Simulation summary

| formula | symmetry | functional | Ba 5p orbital occupancy per atom | barycentre of the filled part of the Ba 5p band referenced to the valence band edge E_v [eV] | Gd 5d orbital occupancy per atom | Gd 4f orbital occupancy per atom | barycentre of the filled part of the Gd 4f band referenced to the valence band edge E_v [eV] | Cu 3d orbital occupancy per atom |
|---|---|---|---|---|---|---|---|---|
| BaGdCuTe3 | Cmcm, no. 63 | r2SCAN+rVV10 | 6.0 | -13.63 | 2.0 | 7.1 | -5.46 | 9.8 |